compound & symmetry & case & theory & result \\
\hline
tetragonal WRh (110) surface & P4/mmm, #123 & 9.7-Å-thick slab & WC & N(E) within ~0.2 eV of EF 0.859 states/eV per atom \\
MnPd2PtO6 & Cmmm & -0.75% biaxial strain in the (001) plane & LDA+U & N(E) within ~0.2 eV of EF 0.350 states/eV per atom; spin polarisation near the Fermi level -0.79 %; highest spin magnetic moment among all atomic sites 4.460 μ_B \\
tetragonal Hf₂Ru & I4/mmm, #139 & in the Ti₂Ru lattice & HSE06 hybrid DFT & N(E) within ~0.2 eV of EF 0.599 states/eV per atom; mean Fermi velocity ⟨vF⟩ 5.519 10⁵ m/s \\
trigonal Cu₃Rh₂Pt & P3m1, #156 & - & r2SCAN meta-GGA & N(E) within ~0.2 eV of EF 1.147 states/eV per atom; direction-averaged ωp 5.815 eV; free-carrier plasma energy in the ab plane 6.388 eV; unscreened plasma frequency along c 4.453 eV; ρ0λ averaged over transport directions 6.720 10⁻¹⁶ Ω m²; bulk resistivity × MFP, basal plane 5.694 10⁻¹⁶ Ω m² \\
tetragonal La₂PdGa₁₀ (101) surface & I4/mmm, #139 & 4.3-Å-thick slab & HSE06 hybrid DFT & N(E) within ~0.2 eV of EF 0.334 states/eV per atom \\
tetragonal Ag₂CuInS₄ (100) surface & I4̄, #82 & 11.2-Å-thick slab & HSEsol & N(E) within ~0.2 eV of EF 0.300 states/eV per atom \\
orthorhombic BaSrGe₂ (010) surface & Pmc2₁, #26 & 12.5-Å-thick slab & HSE06 hybrid DFT & N(E) within ~0.2 eV of EF 0.567 states/eV per atom \\
cubic Cu₂Si & Fm3̄m, #225 & in the Cu₂Ge lattice & DFT-LDA & N(E) within ~0.2 eV of EF 0.376 states/eV per atom; mean Fermi velocity ⟨vF⟩ 10.54 10⁵ m/s \\